ZrFe4Rh (F-43m) was studied in DFT (r2SCAN), where its field gradient Vzz (Zr) equals 0.00 ×10²¹ V/m², its field gradient Vzz (Fe) equals -6.30 ×10²¹ V/m², its field gradient's asymmetry (Fe) equals 0.00 and its field gradient Vzz (Rh) equals 0.00 ×10²¹ V/m².
SrRh(BO3)2 (R-3) was studied in DFT (r2SCAN), where its field gradient Vzz (Sr) equals -7.53 ×10²¹ V/m², its field gradient's asymmetry (Sr) equals 0.00, its quadrupole coupling size (Sr) equals 55.5 MHz, its highest NQR line (Sr) equals 9.25 MHz, its field gradient Vzz (Rh) equals 13.8 ×10²¹ V/m² and its field gradient's asymmetry (Rh) equals 0.00.